{"compound": "Ca2Pt2Zn", "space_group": "Immm", "method": "MACE-MPA-0 (machine-learned potential)", "cell volume V [Å³]": 214.3, "number of atoms in the cell": 10, "volume per atom [Å³]": 21.43}
{"compound": "MgHfGa2", "space_group": "P4/mmm", "method": "DFT (r2SCAN)", "cell volume V (Z = 1) [Å³]": 69.92}
{"compound": "AcNaSr2Te4", "space_group": "P2/m, No. 10", "method": "DFT (PBEsol)", "cell volume V [Å³]": 286.7, "number of atoms in the cell": 8}
{"compound": "Co3Fe4Ga", "space_group": "P4/mbm, No. 127", "method": "DFT (r2SCAN)", "cell volume V (32 atoms) [Å³]": 371.2}
{"compound": "As3Ca", "space_group": "C2/m, No. 12", "method": "PET-OMAD-S (machine-learned potential)", "cell volume V (Z = 4) [Å³]": 355.9}
{"compound": "La2GeI2", "space_group": "R-3m", "method": "r2SCAN+D3(BJ)", "cell volume V (hexagonal axes) [Å³]": 563.3, "number of formula units Z": 3}
{"compound": "Y3N2", "space_group": "R-3m", "method": "DFT-LDA", "cell volume V (hexagonal axes, Z = 3) [Å³]": 263.6}
{"compound": "BaYZn4", "space_group": "P6/mmm, No. 191", "method": "DFT (r2SCAN)", "cell volume V [Å³]": 143.3, "number of formula units Z": 1}
{"compound": "BeMg3O4", "space_group": "P6_3mc, No. 186", "method": "DFT (PBEsol)", "cell volume V [Å³]": 167.8, "number of formula units Z": 2, "volume per atom [Å³]": 10.49}
{"compound": "NaLi3O2", "space_group": "Ia-3", "method": "DFT (r2SCAN)", "cell volume V [Å³]": 937.9, "number of formula units Z": 16}
{"compound": "cubic spinel zinc gallate", "method": "DFT (r2SCAN)", "cell volume V (Z = 8) [Å³]": 577.9, "volume per atom [Å³]": 10.32}
{"compound": "HgIO2Sb", "space_group": "P2_1/m, No. 11", "method": "rVV10", "cell volume V (Z = 2) [Å³]": 235.9}
{"compound": "GeTe (germanium telluride)", "space_group": "Cmc2_1, No. 36", "method": "r2SCAN+rVV10", "cell volume V [Å³]": 213.7, "number of formula units Z": 4}
{"compound": "C54 titanium disilicide", "method": "rev-vdW-DF2", "cell volume V [Å³]": 338.4, "number of formula units Z": 8, "volume per atom [Å³]": 14.10}
{"compound": "RbK2VO4", "space_group": "P-1", "method": "PBE+U", "cell volume V [Å³]": 314.4, "number of atoms in the cell": 16, "volume per atom [Å³]": 19.65}
{"compound": "Cu4IrMo", "space_group": "F-43m, No. 216", "method": "AM05", "cell volume V (Z = 4) [Å³]": 289.7}
{"compound": "NaTe", "space_group": "P6_3/mmc, No. 194", "method": "PET-OMAD-S (machine-learned potential)", "cell volume V (8 atoms) [Å³]": 247.3}
{"compound": "HfReV", "space_group": "Imma, No. 74", "method": "DFT (PBEsol)", "cell volume V (12 atoms) [Å³]": 194.5}
{"compound": "Ca2Ir2Pb", "space_group": "Immm, No. 71", "method": "PET-OMAD-S (machine-learned potential)", "cell volume V [Å³]": 223.8, "number of atoms in the cell": 10}
{"compound": "SrSnTe2", "space_group": "Pm", "method": "DFT (r2SCAN)", "cell volume V [Å³]": 145.6, "number of atoms in the cell": 4}
{"compound": "C2PSTi4", "space_group": "P-6m2, No. 187", "method": "r2SCAN+SOC", "cell volume V (8 atoms) [Å³]": 100.2}
{"compound": "HfMgPd2", "space_group": "Fm-3m, No. 225", "method": "hybrid DFT (HSE06)", "cell volume V [Å³]": 273.2, "number of formula units Z": 4}
{"compound": "AgIn3P2Se2", "space_group": "P-4m2", "method": "DFT (PBEsol)", "cell volume V [Å³]": 210.8, "number of formula units Z": 1}
{"compound": "Ag3NbS4", "space_group": "P-43m, No. 215", "method": "DFT-LDA", "cell volume V [Å³]": 198.1, "number of atoms in the cell": 8}